## ordered TiPdIn0.5Ga0.5 [P-6m2]
r²SCAN results
average volume per atom: 16.4 A^3/atom

## InSe2Y3 [Immm]
HSE06 results
computed bandgap energy: 0.00 eV

## quartz-type germanium dioxide
r²SCAN results
specific heat c at T = 300 K: 0.502 kJ/(kg K)

## Ag2Ca3Pd2 [Cmmm]
r²SCAN results
average atomic basin volume of calcium from Bader analysis: 14.7 Å^3
average atomic basin volume of palladium from Bader analysis: 25.7 Å^3
average atomic basin volume of silver from Bader analysis: 33.5 Å^3

## CrIrSiV [F-43m]
SOGGA results
ΔHf: -0.54 eV atom⁻¹

## CaO6Ra2U [C2/m]
r²SCAN results
Ra-site Vzz: -6.29 ×10²¹ V/m²
EFG asymmetry parameter η at the Ra site: 0.65
Ca-site Vzz: -0.28 ×10²¹ V/m²
EFG asymmetry parameter η at the Ca site: 0.86
magnitude of the Ca quadrupole coupling constant: 0.274 MHz
highest nuclear quadrupole resonance frequency of calcium: 0.054 MHz

## Ba4SrSn5O15 [P4/mmm], holes
r²SCAN with spin–orbit coupling results
S at carrier concentration 1e+18 cm⁻³ and T = 300 K: 681 uV/K
S at carrier concentration 1e+19 cm⁻³ and T = 300 K: 484 uV/K
S at carrier concentration 1e+20 cm⁻³ and T = 300 K: 299 uV/K
S at carrier concentration 1e+21 cm⁻³ and T = 300 K: 135 uV/K

## SnO2 (tin dioxide) [C2/m]
DD-r²SCANH results
computed bandgap energy: 4.80 eV
measured: SnO2 (phase not stated): band gap 3.6 eV (macroscopic bulk)

## SrGa2O4 (strontium gallate) [P21/c], N atom occupying an O lattice site, 4e site at (0.45, 0.14, 0.47), most favorable growth conditions for the defect
r²SCAN with HSE06 band edges results
E_f(q = +3, EF = E_VBM): -1.54 eV
E_f(q = +2, EF = E_VBM): -1.10 eV
E_f(q = 0, EF = E_VBM): 2.20 eV
E_f(q = -1, EF = E_VBM): 5.18 eV

## AcO8RbS2 [P-1]
r²SCAN results
average volume per atom: 14.7 A^3/atom

## Br6CuMn [P-1]
r²SCAN+U+rVV10 results
average volume per atom: 27.5 A^3/atom

## Cl9Cu2H4Li2Mg2P [P1]
r²SCAN results
magnetization M: 0.00 μB/atom